Calculations on Ru₄Al₃Ge (ruthenium aluminum germanide) in Im3̄m with LDA yield a cell volume (16 atoms) of 206.4 Å³ and a volume per atom of 12.90 Å³.

Calculations on IrSiTe in P21/c with PBEsol yield a unit cell volume of 228.4 Å³ and a number of atoms in the cell of 12.

With r2SCAN+rVV10, we obtain for Rb(NH₃)₂Br in C2/c a unit-cell volume of 527.2 Å³ and a number of formula units Z of 4.

Calculations on SrFeN (strontium iron nitride) in P4/nmm with HSE12s yield a cell volume of 113.2 Å³ and a number of formula units Z of 2.

With r2SCAN+rVV10, we obtain for intermetallic ZrCoGa in P6̄2m a volume of the unit cell (Z = 3) of 138.0 Å³.

With r²SCAN, we obtain for Ga2PbTe4 in C2/m a unit cell volume of 490.3 Å³ and a number of atoms in the cell of 14.

With PBE, we obtain for Ca₂SnO₄ (calcium tin oxide) in Pbam a cell volume (14 atoms) of 188.8 Å³.

With PBEsol, we obtain for Sc₂TaNbO₈ (scandium tantalum niobium oxide) in P2 a cell volume of 138.8 Å³ and a number of atoms in the cell of 12.

Calculations on Mg3Sn in P63/mmc with MACE-MPA-0 (machine-learned potential) yield a unit-cell volume of 182.2 Å³ and a number of formula units Z of 2.

Calculations on MgTlBiCl₆ (magnesium thallium bismuth chloride) in P312 with HSE06 yield a unit-cell volume of 288.7 Å³, a number of formula units Z of 1 and a volume per atom of 32.08 Å³.

With r2SCAN0, we obtain for BeNa₂GeO₄ in I4̄ a unit cell volume of 174.8 Å³ and a number of atoms in the cell of 16.

Calculations on V2CAs in P63/mmc with PBE+U yield a conventional cell volume (8 atoms) of 100.2 Å³.

With r²SCAN, we obtain for GaAlAs₂ (gallium aluminum arsenide) in P3m1 a unit cell volume of 91.29 Å³ and a number of atoms in the cell of 4.

With r2SCAN+rVV10, we obtain for intermetallic Ba₁₂CuAu₅ in C2/m a cell volume of 1725 Å³, a number of formula units Z of 2 and a volume per atom of 47.91 Å³.

With PBEsol, we obtain for NbB₂ (niobium boride) in P3̄m1 a volume of the conventional unit cell (12 atoms) of 117.2 Å³.

With r2SCAN+D3(BJ), we obtain for HfTiBr6 in P-31m a conventional cell volume of 234.3 Å³, a number of formula units Z of 1 and a volume per atom of 29.29 Å³.

With PBEsol, we obtain for PbHgSSe in P2/m a volume of the unit cell of 194.1 Å³ and a number of atoms in the cell of 8.

Calculations on MAX-phase Ti₂GaC with r²SCAN yield a unit cell volume of 108.9 Å³, a number of atoms in the cell of 8 and a volume per atom of 13.61 Å³.

With r²SCAN, we obtain for CdUO₄ (cadmium uranium oxide) in Cmmm a volume of the conventional unit cell (12 atoms) of 171.0 Å³.

Calculations on SrSnOSe in Pnma with r2SCAN+rVV10 yield a unit cell volume (Z = 4) of 383.8 Å³ and a volume per atom of 23.99 Å³.

Calculations on PbMnO₃ (lead manganese oxide) in P4mm with r2SCAN+U yield a cell volume V (Z = 1) of 60.55 Å³.

With r²SCAN, we obtain for YAuF₆ (yttrium gold fluoride) in C2/c a unit-cell volume (Z = 4) of 465.9 Å³ and a volume per atom of 14.56 Å³.

With r2SCAN+U+rVV10, we obtain for ZnFeCl₄ (zinc iron chloride) in R3̄m a unit cell volume (hexagonal axes) of 382.3 Å³, a number of atoms in the cell of 18 and a volume per atom of 21.24 Å³.

Calculations on C8H6BrN3S in P21/c with r2SCAN+rVV10 yield a cell volume V of 875.5 Å³ and a number of formula units Z of 4.